Computed values

compound, symmetry, functional, result
Mn4As3Te, "Cmmm, #65", DFT (r2SCAN), volume of the unit cell (Z = 2) 311.8 Å³
intermetallic AuPbBi, "P3m1, #156", rSCAN, conventional cell volume (3 atoms) 88.42 Å³
intermetallic ZrPd2, "I4/mmm, #139", DFT (r2SCAN), conventional cell volume (6 atoms) 103.0 Å³; volume per atom 17.17 Å³
Ti9B2N8, R-3m, DFT (r2SCAN), "unit-cell volume (hexagonal axes, 57 atoms) 531.8 Å³"
Ge2Te3, "P-3m1, #164", optB86b-vdW, cell volume 136.9 Å³; number of atoms in the cell 5
LaAsS, "Pnma, #62", DFT (r2SCAN), conventional cell volume 288.6 Å³; number of formula units Z 4
InSb3Se3Te3, Cm, PBE+D3(BJ), cell volume V 570.3 Å³; number of atoms in the cell 20
intermetallic MgScRhPt, "F-43m, #216", DFT (PBEsol), cell volume V (16 atoms) 251.9 Å³